First-principles data

Within r²SCAN, Ta4CTe5 in C2/m is found to have an average Bader charge of Ta of 1.38 e, an average Bader charge of C of -2.05 e and an average Bader charge of Te of -0.69 e.
CsFe2S3 in Cmcm was studied in r2SCAN+rVV10, where its average Bader charge of Cs equals 0.83 e, its average Bader charge of Fe equals 0.99 e and its average Bader charge of S equals -0.94 e.
V3O5F in Pm was studied in r2SCAN+U, where its average Bader charge of V equals 2.16 e, its average Bader charge of O equals -1.14 e and its average Bader charge of F equals -0.77 e.
Mg2Ti4O9 in P-3c1 was studied in r2SCAN+U, where its average Bader charge of Mg equals 1.76 e, its average Bader charge of Ti equals 2.23 e and its average Bader charge of O equals -1.38 e.
BaCuAsSe3 in P21/m was studied in r2SCAN+rVV10, where its average Bader charge of Ba equals 1.41 e, its average Bader charge of Cu equals 0.31 e, its average Bader charge of As equals 0.72 e and its average Bader charge of Se equals -0.81 e.
Within r2SCAN+U, Na2SrPuBr8 in P2/m is found to have an average Bader charge of Na of 0.89 e, an average Bader charge of Sr of 1.61 e, an average Bader charge of Pu of 2.13 e and an average Bader charge of Br of -0.69 e.
Tl2PbGeBr6 in P21/c was studied in r2SCAN+rVV10, where its average Bader charge of Tl equals 0.70 e, its average Bader charge of Pb equals 1.18 e, its average Bader charge of Ge equals 1.02 e and its average Bader charge of Br equals -0.60 e.
Sr3Al2TiO9 in P-3m1 was studied in r²SCAN, where its average Bader charge of Sr equals 1.62 e, its average Bader charge of Al equals 2.60 e, its average Bader charge of Ti equals 2.33 e and its average Bader charge of O equals -1.38 e.
Within r2SCAN+rVV10, BaCa2PbCl8 in P2/m is found to have an average Bader charge of Ba of 1.62 e, an average Bader charge of Ca of 1.62 e, an average Bader charge of Pb of 1.36 e and an average Bader charge of Cl of -0.78 e.
Within r2SCAN+U, CaMg4V3O12 in Cc is found to have an average Bader charge of Ca of 1.59 e, an average Bader charge of Mg of 1.77 e, an average Bader charge of V of 2.24 e and an average Bader charge of O of -1.28 e.
Within r²SCAN, Ti2AgAu in Pmma is found to have an average Bader charge of Ti of 0.88 e, an average Bader charge of Ag of -0.60 e and an average Bader charge of Au of -1.16 e.
Within r²SCAN, Ca3EuTi4O12 in Pm is found to have an average Bader charge of Ca of 1.61 e, an average Bader charge of Eu of 1.79 e, an average Bader charge of Ti of 2.31 e and an average Bader charge of O of -1.32 e.
Within r²SCAN, Ba2NiPdN in P4/mmm is found to have an average Bader charge of Ba of 1.23 e, an average Bader charge of Ni of 0.12 e, an average Bader charge of Pd of -1.17 e and an average Bader charge of N of -1.40 e.
Sc4Nb2Sn3C3 in C2/c was studied in r²SCAN, where its average Bader charge of Sc equals 1.59 e, its average Bader charge of Nb equals 1.33 e, its average Bader charge of Sn equals -0.93 e and its average Bader charge of C equals -2.08 e.
Within r2SCAN+rVV10, ScGaTe2 in R-3m is found to have an average Bader charge of Sc of 1.65 e, an average Bader charge of Ga of 0.48 e and an average Bader charge of Te of -1.07 e.
Within r²SCAN, Pd8Si2As in C2/m is found to have an average Bader charge of Pd of -0.26 e, an average Bader charge of Si of 0.97 e and an average Bader charge of As of 0.11 e.
Mg4Pd5Pt4 in I4/m was studied in r²SCAN, where its average Bader charge of Mg equals 1.62 e, its average Bader charge of Pd equals -0.61 e and its average Bader charge of Pt equals -0.85 e.
Within r2SCAN+rVV10, LaSb3 in Pm-3m is found to have an average Bader charge of La of 1.49 e and an average Bader charge of Sb of -0.50 e.
Within r²SCAN, CaCuAu3 in I4mm is found to have an average Bader charge of Ca of 1.49 e, an average Bader charge of Cu of 0.02 e and an average Bader charge of Au of -0.50 e.
Ca4Au5In in P4/mmm was studied in r²SCAN, where its average Bader charge of Ca equals 1.40 e, its average Bader charge of Au equals -1.23 e and its average Bader charge of In equals 0.57 e.
Rb3K(CO3)2 in P-3m1 was studied in r²SCAN, where its average Bader charge of Rb equals 0.88 e, its average Bader charge of K equals 0.87 e, its average Bader charge of C equals 2.31 e and its average Bader charge of O equals -1.35 e.
monoclinic gadolinium sesquioxide in C2/m was studied in r²SCAN, where its average Bader charge of Gd equals 2.11 e and its average Bader charge of O equals -1.41 e.
AgRhO3 in R-3 was studied in r²SCAN, where its average Bader charge of Ag equals 0.91 e, its average Bader charge of Rh equals 1.70 e and its average Bader charge of O equals -0.87 e.
Within r²SCAN, RhSbS in P213 is found to have an average Bader charge of Rh of -0.09 e, an average Bader charge of Sb of 0.77 e and an average Bader charge of S of -0.69 e.